At the GGA-PBEsol level, rhombohedral NZnZr₂ in No. 160 shows a resistivity times mean free path, ρλ (mean over directions) of 14.59 10⁻¹⁶ Ω m², a resistivity times mean free path, ρλ (in the basal plane) of 13.81 10⁻¹⁶ Ω m², a resistivity times mean free path, ρλ (along c) of 16.44 10⁻¹⁶ Ω m², a Poisson's ratio (Hill average) of 0.293, a longitudinal speed of sound in a polycrystal of 5.664 km/s and a transverse speed of sound in a polycrystal of 3.062 km/s.